DFT results

According to r²SCAN + spin-orbit coupling, electrons in Cl4 Os1 Sc4 (space group C2/c, no. 15) (remark: The undoped crystal's own electrons and holes change the coefficient by 10 μV/K or more up to 10¹⁹ per cm³ at 600 K and up to 10²⁰ at 900 K, and the second set's often at heavier doping and lower temperature too. Those values, of which some even have their sign reversed, hang on the gap, and on giving electrons and holes the same relaxation time. r2SCAN usually makes a gap too narrow. HSE06 gives these bands a gap of 1.30 eV; The electrons are so heavy that they may hop rather than move in bands, which the calculation assumes) has a Seebeck coefficient at 900 K (doping 1e+18 per cm³) of 213 μV/K, a Seebeck coefficient at 900 K (doping 1e+20 per cm³) of -368 μV/K and a Seebeck coefficient at 900 K (doping 1e+21 per cm³) of -234 μV/K.
According to r²SCAN + spin-orbit coupling, Sr2GaGeN (space group P21/m) (remark: The undoped crystal's own electrons and holes change the coefficient by 10 μV/K or more up to 10¹⁸ per cm³ at 300 K, up to 10¹⁹ at 600 K and up to 10²⁰ at 900 K, and the second set's often at heavier doping and lower temperature too. Those values hang on the gap, and on giving electrons and holes the same relaxation time. r2SCAN usually makes a gap too narrow. HSE06 gives these bands a gap of 0.50 eV) has a undoped Seebeck coefficient (best conducting, 300 K) of 320 μV/K, a undoped Seebeck coefficient (best conducting, 600 K) of 210 μV/K, a undoped Seebeck coefficient (best conducting, 900 K) of 172 μV/K, a undoped Seebeck coefficient (second, 300 K) of -309 μV/K, a undoped Seebeck coefficient (second, 600 K) of -216 μV/K and a undoped Seebeck coefficient (second, 900 K) of -182 μV/K.
According to r²SCAN+rVV10, Cl9 Cs5 Nb2 S4 (space group Immm, no. 71) has a rms displacement at 298 K (S, a) of 0.128 Å, a rms displacement at 298 K (S, b) of 0.164 Å, a rms displacement at 298 K (S, c) of 0.133 Å, a rms displacement at 298 K (Cl, a) of 0.158 Å, a rms displacement at 298 K (Cl, b) of 0.143 Å and a rms displacement at 298 K (Cl, c) of 0.147 Å.
According to r2SCAN, As6 Ca10 O24 S1 (space group P-3, no. 147) has a hole mass (in the ab plane) of 18 m_e.
At the r2SCAN level, Cu3 S2 Se2 V1 (space group Cmm2, no. 35) shows a net magnetic moment of 0.00 μB/atom.
At the r2SCAN level, Fe1 Pd1 Pt2 (space group P4/mmm, no. 123) (under uniaxial strain of +1.5% in the [110] direction, other dimensions fixed) shows a lowest optical phonon at the zone centre (negative if imaginary) of 100.9 cm⁻¹.
At the r²SCAN+rVV10 level, Cu2 K2 Se4 Th1 (space group C2/m, no. 12) shows a formation energy of -1.30 eV/atom.
According to HSE06 + spin-orbit coupling, Ga13 Nb5 (space group Cmmm, no. 65) has a undoped Seebeck coefficient (300 K) of 9 μV/K, a undoped Seebeck coefficient (600 K) of 18 μV/K and a undoped Seebeck coefficient (900 K) of 27 μV/K.
According to r2SCAN, Hf2 Ni2 Ti3 (space group C2/m, no. 12) has a log moment slope with log volume of 1.68 and a hydrostatic bulk modulus of 134 GPa.
At the r²SCAN+U level, Mn1 O5 Se2 (space group Pbcn, no. 60) shows a rms displacement at 298 K (Mn, a) of 0.103 Å, a rms displacement at 298 K (Mn, b) of 0.092 Å, a rms displacement at 298 K (Mn, c) of 0.092 Å, a rms displacement at 298 K (Se, a) of 0.088 Å, a rms displacement at 298 K (Se, b) of 0.093 Å and a rms displacement at 298 K (Se, c) of 0.106 Å.
According to r²SCAN+rVV10, a tetragonal Nb4O5(100)/D03 LaMg3(110) stack has a work of separation of 2.54 J/m², a shortest distance across of 1.95 Å and a contact potential of 0.41 eV.
At the r2SCAN level, Mg1 O5 Ti2 (space group Cmcm, no. 63) shows a field gradient Vzz (Mg) of -0.41 ×10²¹ V/m², a field gradient's asymmetry (Mg) of 1, a quadrupole coupling size (Mg) of 2.00 MHz, a highest NQR line (Mg) of 0.528 MHz, a field gradient Vzz (Ti) of 1.88 ×10²¹ V/m² and a field gradient's asymmetry (Ti) of 0.68.
According to r²SCAN+rVV10, I41md NbP(001) on Fm-3m Pt(111) has a shortest distance across of 2.58 Å.
According to r2SCAN, La2Pd3PtIn2 (space group P3m1) has an elastic constant (C11) of 152 GPa, an elastic constant (C12) of 85.9 GPa, an elastic constant (C13) of 63.6 GPa, an elastic constant (C33) of 118 GPa, an elastic constant (C44) of 30.7 GPa and an elastic constant (C14) of -1.0 GPa.
At the r2SCAN level, As2 Fe1 Hf2 (space group P6_3/mmc, no. 194) shows a net magnetic moment of 0.00 μB/atom.
At the r2SCAN level, SrAu8Zn4 (space group I4/mmm) shows a states at the Fermi level per eV per atom of its element (Sr 4d) of 0.37, a states at the Fermi level per eV per atom of its element (Au 5d) of 0.069 and a states at the Fermi level per eV per atom of its element (Zn 3d) of 0.007.
At the r²SCAN+rVV10 level, a (101) slab of Ba2 Pd1 S3 (space group Immm, no. 71) (Ba-terminated, with S beneath) shows an outer atoms move out from slab middle (Ba) of -0.23 Å.
At the r2SCAN level, Au2InAl2 (space group P63/mmc) shows a formation energy of -0.39 eV/atom.
According to r2SCAN, Ga1 La1 Pd2 (space group Pnma, no. 62) has a mean Bader charge (La) of 1.52 e, a mean Bader charge (Pd) of -0.82 e and a mean Bader charge (Ga) of 0.12 e.
At the r²SCAN shifted to the HSE06 gap level, Li4P2O7 (space group C2/c) shows a refractive index at long wavelengths of 1.52, an electronic permittivity of 2.31, a refractive index at 589 nm of 1.53, a birefringence at long wavelengths of 0.010, a birefringence at 589 nm of 0.010 and a Abbe number of 85.
At the r2SCAN level, Zn substituting for Ag (13-fold site) in Ag2Sn (space group P-62m) (1 in 18) shows a substitution energy of 0.36 eV.
At the r2SCAN level, Ag2 S4 Si1 Zn1 (space group Pmn2_1, no. 31) shows a static dielectric constant of 8.5.
According to r²SCAN+U+rVV10, O5 Ta1 V1 (space group P2_1/c, no. 14) has an energy above competing phases of 37 meV/atom.
According to r2SCAN, a neutral Sc vacancy in Sc2Co2Si (space group C2/m) (35-atom cell) has a density of states within about 0.4 eV of the Fermi level of 0.833 states/eV per atom.